DFT results

## scheelite LuVO<sub>4</sub>, +2.4% [100] uniaxial strain, lateral dimensions fixed
PET-OMat-S (machine-learned potential) results
E(ε) − E(0): 5.255 meV atom⁻¹
tension-positive uniaxial stress: 5.950 GPa

## GeSiAs2 (Pnma)
r²SCAN+rVV10 results
net magnetic moment μ: 0.00 μB per atom

## Mg2Zn5O7 (R3m)
r²SCAN+rVV10 results
CBM effective mass: 0.25 m₀

## Ca2AgZn3Sn4 (P-4m2)
r²SCAN results
unscreened free-electron (Drude) plasma energy: 4.42 eV
lowest unscreened intraband plasma energy over electric-field directions: 2.45 eV
lowest plasmon energy ħω_pl: 12.33 eV
solar absorptance at zero transmittance: 41 %
light transmittance τ<sub>v</sub> of a 10 nm layer: 19 %
hyperbolic bandwidth: 0.23 eV

## monoclinic Tl<sub>2</sub>GeCl<sub>2</sub>F<sub>4</sub> (No. 12)
r²SCAN+rVV10 results
hole eff. mass (b direction): 0.61 m₀
valence-band hole effective mass at an angle of 20° to c: 5.2 m₀
hole effective mass at 20° from the a* axis: 6.1 m₀

## Ac6CmO12 (R-3)
r²SCAN shifted to the HSE06 gap results
n<sub>o</sub>(589 nm): 2.44
refractive index n<sub>c</sub> at 589 nm: 2.46

## tetragonal Mg<sub>6</sub>NiPtPd<sub>4</sub> (No. 139), -0.8% [001] uniaxial strain
rMS-RPBEl results
electronic density of states near the Fermi level (within about 0.4 eV): 0.305 states/eV per atom

## orthorhombic CH<sub>4</sub>N<sub>2</sub>Se (No. 62)
r²SCAN+D3(BJ) results
volume per atom: 11.7 Å3/atom

## monoclinic Ba<sub>2</sub>AgIn<sub>2</sub> (No. 12)
r²SCAN results
Im ε<sub>inter</sub> at ħω = 3 eV: 8.9
Im ε<sub>inter</sub> at ħω = 5 eV: 3.8

## triclinic Sc<sub>2</sub>WTe<sub>5</sub> (No. 1)
r²SCAN+rVV10 results
theoretical band-gap energy: 0.00 eV

## CsErNb₆Br₁₈ (P3̄1c, no. 163)
r²SCAN+rVV10 shifted to the HSE06 gap results
refractive index extrapolated to infinite wavelength: 2.63
electronic dielectric constant: 6.89
n(589 nm): 2.23
Δn(λ → ∞): 0.057
double refraction for 589 nm light: 0.023
photon energy hν at the 1 per micron onset of direct absorption: 1.37 eV

## film of Sn (100) (I4<sub>1</sub>/amd) on ZnTe (110) (F-43m)
r²SCAN+rVV10 results
shortest distance across the interface: 2.75 Å
interface dipole: -0.48 eV

## orthorhombic Ba<sub>4</sub>TiIrO<sub>8</sub> (No. 65)
r²SCAN results
crystallographic density D<sub>x</sub>: 7.08 g/cm³

## orthorhombic TiO(SO<sub>4</sub>) (No. 62), holes
r²SCAN + SOC results
peak thermoelectric power factor per relaxation time at 300 K: 17 ×10¹⁰ W/(m K² s)
peak thermoelectric power factor per relaxation time at 600 K: 25 ×10¹⁰ W/(m K² s)
peak thermoelectric power factor per relaxation time at 900 K: 29 ×10¹⁰ W/(m K² s)

## Tm on AlN(0001)
r²SCAN with HSE06 band edges results
remark: this method failed its lab check; 4f levels left out
electron barrier height: 1.58 eV
hole barrier height: 4.03 eV

## orthorhombic Nb<sub>2</sub>Pd<sub>8</sub>Ga (No. 71)
r²SCAN results
plasma energy ħω_p: 2.99 eV
root-mean-square Fermi velocity: 3.55 ×10⁵ m/s
ρ<sub>0</sub> × λ: 22.2 ×10⁻¹⁶ Ω m²
ω<sub>p</sub>,min: 1.66 eV
largest principal plasma frequency: 3.72 eV
electrical resistivity times electron mean free path (ρ·λ) for transport along the best axis: 14.8 ×10⁻¹⁶ Ω m²

## elpasolite Cs₂NaBiBr₆ (110)
r²SCAN+rVV10 results
surface energy: 0.24 J/m²

## tetragonal Ta<sub>2</sub>NbIr (No. 131)
r²SCAN results
nearest-neighbour spacing d(Nb–Nb): 2.55 Å
nearest-neighbour spacing d(Ta–Ta): 2.57 Å
d<sub>NN</sub>(Ta–Ir): 2.86 Å

## CuGa6Sb7Te8Cl24 (P-1)
HSE results
theoretical smallest direct band-gap energy E<sub>g</sub>,dir: 1.98 eV
theoretical fundamental gap including spin–orbit effects: 1.64 eV
theoretical minimum direct band gap with spin-orbit coupling: 1.64 eV

## trigonal YNiNpO<sub>6</sub> (No. 163)
HSE results
theoretical smallest direct band-gap energy E<sub>g</sub>,dir: 2.54 eV
theoretical fundamental gap including spin–orbit effects: 2.32 eV

## monoclinic K<sub>3</sub>Sc<sub>2</sub>SbTe<sub>6</sub> (No. 12)
r²SCAN+rVV10 results
ΔE(VB1–VB2): 0.19 eV

## La₃ErO₆ (R3̄, no. 148)
r²SCAN results
crystallographic density D<sub>x</sub>: 6.52 g/cm³
ΔE vs. competing phases: 5 meV atom⁻¹

## tetradymite-type Sb<sub>2</sub>Te<sub>2</sub>Se
r²SCAN+D4 with independent particles and HSE06's gap, where absorption reaches 1 per μm results
remark: 0.36 eV above the gap
photon energy at which the absorption coefficient reaches 1 μm⁻¹: 0.75 eV

## KAlF<sub>4</sub> (102) (P4/mbm)/SnSe (100) (Pnma) interface
r²SCAN+rVV10 with HSE06 band edges results
VBO (KAlF<sub>4</sub> relative to SnSe): -5.90 eV
CBO (KAlF<sub>4</sub> relative to SnSe): 2.81 eV

## Au2Se (P4/nmm)
r²SCAN+rVV10 results
bulk modulus B<sub>0</sub>: 34 GPa

## monoclinic Tl<sub>2</sub>AgYBr<sub>6</sub> (No. 14)
r²SCAN+rVV10 results
n(Br 4p) per atom summed over filled states: 5.4
bromine 4p band centre (filled states only, valence band top at zero): -1.91 eV

## trigonal Mg<sub>2</sub>HgZn<sub>5</sub>Se<sub>8</sub> (No. 156)
PET-OMat-S+D3(BJ) (machine-learned potential) results
lowest optical phonon frequency at Γ (imaginary shown as negative): 15.72 cm^-1

## orthorhombic Cs<sub>2</sub>MnSiO<sub>4</sub> (No. 36)
r²SCAN+U shifted to the HSE06 gap results
a-axis refractive index at 589 nm: 1.72
refractive index for 589 nm light polarised parallel to the b-axis: 1.72
refractive index n<sub>c</sub> at 589 nm: 1.73

## X1 phase Y<sub>2</sub>SiO<sub>5</sub>, carbon incorporated on the oxygen sublattice (C<sub>O</sub>), Wyckoff position 4e at (0.29, 0.07, 0.34)
r²SCAN with HSE06 band edges results
unpaired-spin count for q = +4: 0.00
unpaired-spin count for q = +3: 1
unpaired-spin count for q = +2: 0.00
unpaired-spin count for q = +1: 1
unpaired-spin count for q = 0: 0.00
unpaired-spin count for q = -1: 1

## monoclinic Rb<sub>3</sub>BAs<sub>2</sub> (No. 15)
an optimally tuned hybrid (PBE-based, with a spin-orbit correction) results
theoretical band gap indirectness (E<sub>dir</sub> − E<sub>g</sub>) from the optimally tuned hybrid: 0.44 eV

## Tl3ErSe3 (R-3), (0001) surface
r²SCAN results
surface energy: 0.07 J/m²

## trigonal RbCaMn<sub>2</sub>Br<sub>8</sub> (No. 147)
r²SCAN+U+rVV10 results
volume per atom: 32.4 Å3/atom